Computed values

DFT-PBEsol run on KInMoWO8 (#156) finished: unit cell volume (12 atoms) = 214.5 Å³
PBE+U run on LiMnF3 (#182) finished: conventional cell volume (10 atoms) = 113.2 Å³
PET-OMat-S (machine-learned potential) run on Sn2GeSiN4 (#26) finished: volume of the unit cell = 218.6 Å³, number of formula units Z = 2
r2SCAN+U run on MnFeF6 (#15) finished: unit-cell volume (Z = 8) = 806.4 Å³
DFT-PBEsol run on orthorhombic-II zirconia finished: unit-cell volume (12 atoms) = 119.5 Å³
DFT-r2SCAN run on TaNi2Mo8 (#12) finished: cell volume V (Z = 2) = 329.6 Å³
r2SCAN+SOC run on MgZrCd (#129) finished: volume of the unit cell = 130.0 Å³, number of atoms in the cell = 6
DFT (LDA) run on RbS3Br (#160) finished: unit-cell volume (hexagonal axes, 15 atoms) = 439.1 Å³
DFT-r2SCAN run on Mg5Pt11Ge2 (#123) finished: volume of the unit cell = 284.0 Å³, number of atoms in the cell = 18
MACE-MPA-0 (machine-learned potential) run on tetragonal cesium superoxide (#139) finished: cell volume V (Z = 2) = 146.4 Å³
DFT-PBE run on LaLuO2F2 (#166) finished: unit cell volume (hexagonal axes, 18 atoms) = 260.3 Å³
DFT-r2SCAN run on Ta2Au (#136) finished: unit cell volume (Z = 10) = 525.3 Å³
DFT-r2SCAN run on BaSr2Zn6Al3 (#123) finished: unit cell volume = 275.6 Å³, number of formula units Z = 1
DFT-r2SCAN run on SrMg2Al2N4 (Cm) finished: cell volume V = 221.3 Å³, number of formula units Z = 2
DFT-r2SCAN run on Fe2Co2Pt (#160) finished: volume of the conventional unit cell (hexagonal axes) = 187.3 Å³, number of formula units Z = 3
DFT-PBEsol run on GaAl4P4As (R3m) finished: unit cell volume (hexagonal axes) = 625.6 Å³, number of formula units Z = 3
DFT-r2SCAN run on CaMgGeO4 olivine finished: volume of the conventional unit cell = 358.1 Å³, number of atoms in the cell = 28
DFT-r2SCAN run on CaB2O4 (Pbcn) finished: cell volume V = 307.2 Å³, number of formula units Z = 4
r2SCAN+rVV10 run on FeIn2Se3S (#194) finished: unit cell volume = 321.6 Å³, number of atoms in the cell = 14
PET-OMAD-S (machine-learned potential) run on CdPbSe2 (Pmc21) finished: cell volume (8 atoms) = 253.5 Å³, volume per atom = 31.69 Å³
DFT-r2SCAN run on TlSc4Se3 (#194) finished: volume of the unit cell = 344.8 Å³, number of atoms in the cell = 16, volume per atom = 21.55 Å³
DFT-PBEsol run on In2Ga3AsSb4 (Imm2) finished: conventional cell volume = 592.8 Å³, number of formula units Z = 2
r2SCAN+rVV10 run on aluminum arsenate (#13) finished: cell volume = 105.0 Å³, number of atoms in the cell = 12
BEEF-vdW run on AuAsS2 (#6) finished: volume of the unit cell (Z = 1) = 109.6 Å³